First-principles data

Formula; Symmetry; System; Method; Remark; Result
SrMoxGe1−xO3 (x = 0.75); No. 123; substitutionally disordered alloy; r2SCAN+U; -; "average Mo–O nearest-neighbor distance 2.02 Å; average Ge–O nearest-neighbor distance 1.92 Å"
Ba2ZrTe2S2; No. 139; -; HSE06; -; theoretical energy band gap 0.6 eV
tetragonal InGaP2 (100) [zincblende (110)] on top of tetragonal AgAlSe2 (110), fit 2; -; -; r2SCAN+rVV10; this method missed its lab check; "valence band discontinuity ΔEv (positive if higher in the film) 0.67 eV; conduction band discontinuity ΔEc (positive if higher in the film) 0.28 eV"
K3Ac3NpO8; No. 166; -; r2SCAN; -; "magnitude of ms(Np) with SOC 2.47 μ_B; total spin moment M_spin with spin–orbit coupling (SOC) 2.86 μB per formula unit"
Ti6CoRh5; No. 65; -; r2SCAN; -; g(EF) 1.04 per eV per atom
VTi5ZrN7; No. 160; -; PBEsol; -; V/N 10 Å³/atom
C12H8Cl4N2; No. 15; -; r2SCAN+rVV10; -; "electric field gradient (EFG) Vzz at nitrogen nuclei -8.36 ×10²¹ V/m²; asymmetry parameter η of the N EFG tensor 0.29; magnitude of the N quadrupole coupling constant 4.13 MHz; position of the highest-frequency peak in the nitrogen NQR spectrum 3.39 MHz"
BaPd5Sb4; No. 12; -; r2SCAN; -; bulk modulus 81 GPa
Ag2NiO2; No. 166; -; r2SCAN+U; -; "average on-site IFC (Ag) 87 N/m; average on-site IFC (Ni) 261 N/m; average on-site IFC (O) 100 N/m"
BaTe; P63/mmc; F on Te's site, in the growth that favours it most; r2SCAN+rVV10 with HSE06 band edges; -; midgap formation energy 0.49 eV
CoNi2Cd; P4/mmm; -; RPA@PBEsol; doubtful: it includes the strain energy of another functional's geometry; E_f 0.1 eV atom⁻¹
Y3Rh2Ga; P4/mmm; -; r2SCAN; -; "interband imaginary permittivity ε″ at 3 eV 10; interband imaginary permittivity ε″ at 5 eV 10"